| Compound | Space group | Theory | Result |
|---|---|---|---|
| Ca2AgCs3F9 | C2/m | r²SCAN shifted to the HSE06 gap | refractive index extrapolated to infinite wavelength 1.55; optical permittivity ε_opt 2.40; index of refraction n for 589 nm light 1.57; birefringence in the long-wavelength limit 0.036; birefringence (λ = 589 nm) 0.040; direct absorption onset at α = 1 μm⁻¹ 4.31 eV |
| Ba3Ga(BO3)3 | R-3 | r²SCAN shifted to the HSE06 gap | refractive index extrapolated to infinite wavelength 1.77; optical permittivity ε_opt 3.15; index of refraction n for 589 nm light 1.79; birefringence in the long-wavelength limit 0.001; birefringence (λ = 589 nm) 0.001; Abbe number 59 |
| Ga2Na2O3 | C2/m | r²SCAN shifted to the HSE06 gap | refractive index extrapolated to infinite wavelength 1.87; optical permittivity ε_opt 3.52; index of refraction n for 589 nm light 1.93; birefringence in the long-wavelength limit 0.032; birefringence (λ = 589 nm) 0.043; Abbe number 21 |
| Mg3Mn3As4O16 | P21/c | r²SCAN+U shifted to the HSE06 gap | refractive index extrapolated to infinite wavelength 1.74; optical permittivity ε_opt 3.01; index of refraction n for 589 nm light 1.76; birefringence in the long-wavelength limit 0.038; birefringence (λ = 589 nm) 0.041; Abbe number 43 |